DFT results

With r2SCAN+rVV10, we obtain for SrTe (space group P63/mmc) a ΔE$_f$ of -1.98 eV per atom.
Calculations on Ba4CuZn (space group P4/mmm) with DFT-PBEsol yield an average volume per atom of 38.5 Å^3/atom.